{"formula": "LiDyS2", "sg": "#166", "xc": "LDA", "remark": "other calculations of this phase find no net moment", "magnetic moment [μB/formula unit]": 5.0}
{"formula": "Ti3VS3Se5", "sg": "#156", "xc": "rev-vdW-DF2", "remark": "another spin order may be lower", "magnetic moment [μB/formula unit]": 0.65}
{"formula": "NaMgSeCl", "sg": "Pmc21", "xc": "r²SCAN", "net moment [μB/formula unit]": 0.00}
{"formula": "Sn2GeO6", "sg": "P21/c", "xc": "r2SCAN+rVV10", "magnetic moment [μB per formula unit]": 0.00}